Calculated properties

CsRb$_{2}$PuF$_{6}$ (No. 14) by DFT-r2SCAN => net magnetic moment 0.50 μB/atom
ZnBe$_{4}$PoTe$_{4}$ (No. 160) by DFT-r2SCAN => net magnetic moment 0.00 μB/atom
Co$_{2}$NiPd$_{6}$ (No. 69) by DFT-r2SCAN => net magnetic moment 0.78 μB/atom
Mn (Im-3m) by DFT-r2SCAN => net magnetic moment 0.00 μB/atom
Pb15PtS32 (I4) by DFT-HSE06 => net magnetic moment 0.00 μB/atom
Ba$_{4}$RhTi$_{3}$O$_{12}$ (No. 156) by DFT-r2SCAN => net magnetic moment 0.05 μB/atom
M-GdNbO$_{4}$, uniaxial strain ∥ [010]: +2% by DFT-HSE06 => net magnetic moment 1.17 μB/atom
YZrTe$_{2}$ (No. 166) by DFT-r2SCAN => net magnetic moment 0.00 μB/atom
Mg$_{2}$V$_{3}$O$_{8}$ (No. 12) by r2SCAN+U => net magnetic moment 0.00 μB/atom
Ni$_{4}$Ga$_{3}$Si (No. 229) by DFT-r2SCAN => net magnetic moment 0.00 μB/atom
RaNpO$_{3}$ (No. 74) by DFT-r2SCAN => net magnetic moment 0.00 μB/atom
RhPtP$_{4}$ (No. 14) by DFT-r2SCAN => net magnetic moment 0.00 μB/atom
ZrFe (Cmcm) by DFT-r2SCAN => net magnetic moment 0.00 μB/atom
Er$_{4}$CuS$_{3}$ (No. 65) by DFT-r2SCAN (remark: 4f moments left out) => net magnetic moment 0.00 μB/atom
CaCu2Sn2 (C2/m) by DFT-r2SCAN => net magnetic moment 0.00 μB/atom
Zr$_{3}$Ni$_{2}$Ga$_{4}$ (No. 12) by DFT-r2SCAN => net magnetic moment 0.00 μB/atom
TiSi$_{31}$C$_{32}$ (No. 215) by DFT-HSE06 => net magnetic moment 0.00 μB/atom
CuTi$_{16}$Sn$_{3}$O$_{40}$ (No. 1) by DFT-r2SCAN => net magnetic moment 0.00 μB/atom
VRh$_{4}$Zn$_{2}$Ge (No. 123) by DFT-r2SCAN => net magnetic moment 0.00 μB/atom
Ta2Ru3 (C2/m) by DFT-r2SCAN => net magnetic moment 0.00 μB/atom
Mn$_{3}$FeGe$_{3}$ (No. 8) by DFT-r2SCAN => net magnetic moment 0.00 μB/atom
Fr3VCl6·4H2O (Immm) by r2SCAN+U => net magnetic moment 0.09 μB/atom
D022 VPd3 (I4/mmm), +2% biaxial strain in the (001) plane, other dimensions held by LDA (VWN) => net magnetic moment 0.10 μB/atom
ScHf$_{3}$N$_{4}$Te$_{2}$ (No. 164) by DFT-PBEsol => net magnetic moment 0.00 μB/atom